Simulation summary

| compound | symmetry | method | cell volume V (Z = 6) [Å³] | volume per atom [Å³] |
|---|---|---|---|---|
| YScHfSe<sub>5</sub> | P1 | r²SCAN+rVV10 | 1243 | 25.89 |